compound & symmetry & method & result \\
\hline
SrWNiP2 & I-4m2, #119 & r2SCAN meta-GGA & n(W 5d) per atom summed over filled states 5.4; W 5d-band center vs. E_F (occupied states) -3.02 eV; n(Ni 3d) per atom summed over filled states 8.9; Ni 3d-band center vs. E_F (occupied states) -2.22 eV; n(P 3p) per atom summed over filled states 3.9; P 3p-band center vs. E_F (occupied states) -4.34 eV \\
Y2IrPd3In2 & P3m1, #156 & r2SCAN meta-GGA & n(Y 4d) per atom summed over filled states 1.9; Y 4d-band center vs. E_F (occupied states) -2.51 eV; n(Ir 5d) per atom summed over filled states 8.2; Ir 5d-band center vs. E_F (occupied states) -2.20 eV; n(Pd 4d) per atom summed over filled states 9.3; Pd 4d-band center vs. E_F (occupied states) -3.17 eV \\
Y3Ga3Al2 & Cmcm, #63 & r2SCAN meta-GGA & n(Al 3p) per atom summed over filled states 2.1; Al 3p-band center vs. E_F (occupied states) -3.30 eV \\
Ba2Ag3ZnGa4 & P-4m2, #115 & r2SCAN meta-GGA & n(Ga 4s) per atom summed over filled states 1.5; Ga 4s-band center vs. E_F (occupied states) -5.96 eV; n(Ga 4p) per atom summed over filled states 2.6; Ga 4p-band center vs. E_F (occupied states) -2.16 eV \\
ZnCo(HPO3)2·5H2O & P-1 & r2SCAN+U & n(Zn 3d) per atom summed over filled states 9.9; band center ε_3d − E_VBM of occupied Zn states -4.93 eV; n(Co 3d) per atom summed over filled states 7.2; band center ε_3d − E_VBM of occupied Co states -2.01 eV; n(H 1s) per atom summed over filled states 0.5; band center ε_1s − E_VBM of occupied H states -6.71 eV \\
NbAuIn2 & P4/mmm, #123 & r2SCAN meta-GGA & n(Nb 4d) per atom summed over filled states 4.6; Nb 4d-band center vs. E_F (occupied states) -2.11 eV; n(Au 5d) per atom summed over filled states 9.6; Au 5d-band center vs. E_F (occupied states) -5.22 eV; n(In 5s) per atom summed over filled states 1.0; In 5s-band center vs. E_F (occupied states) -6.62 eV \\
CsCd2Cl5 & Cmcm, #63 & r2SCAN+rVV10 & n(Cs 5p) per atom summed over filled states 6.0; band center ε_5p − E_VBM of occupied Cs states -5.82 eV; n(Cd 4d) per atom summed over filled states 10; band center ε_4d − E_VBM of occupied Cd states -6.78 eV; n(Cl 3p) per atom summed over filled states 5.7; band center ε_3p − E_VBM of occupied Cl states -1.45 eV \\
LiCr2P3O10 & P21/m, #11 & r2SCAN+U & n(Cr 3d) per atom summed over filled states 4.4; band center ε_3d − E_VBM of occupied Cr states -1.64 eV; n(P 3p) per atom summed over filled states 1.0; band center ε_3p − E_VBM of occupied P states -7.95 eV; n(O 2p) per atom summed over filled states 4.9; band center ε_2p − E_VBM of occupied O states -5.74 eV \\